DFT results

* tetragonal Sr₄NiPtZn₂N₂ (space group #139): PBEsol volume of the unit cell (Z = 2) 423.2 Å³
* monoclinic Sn₃Ge₃SiC (space group #6): PET-OMAD-S (machine-learned potential) volume of the unit cell (8 atoms) 188.5 Å³
* rhombohedral CdAl₄As₄S (space group #160): r²SCAN volume of the unit cell (hexagonal axes) 698.0 Å³, number of atoms in the cell 30, volume per atom 23.27 Å³
* tetragonal intermetallic RbBi₂ (space group #141): PBEsol volume of the unit cell (12 atoms) 431.6 Å³, volume per atom 35.97 Å³